Simulation summary

YMgScS4 in Imma by r2SCAN shifted to the HSE06 gap -> refractive index at 589 nm (along a) 2.46, refractive index at 589 nm (along b) 2.43, refractive index at 589 nm (along c) 2.44
Pb2CdS3 in Immm, (001) in-plane biaxial strain of +1.5% by HSE -> lowest optical phonon at the zone centre (negative if imaginary) -72.81 cm⁻¹
LaRu2B6 in Immm by r²SCAN -> elastic constant (C44) 130 GPa, elastic constant (C55) 144 GPa, elastic constant (C66) 176 GPa
TaMoN in P4/nmm by MACE-MPA-0 (machine-learned potential) -> lowest optical phonon at the zone centre (negative if imaginary) 63.83 cm⁻¹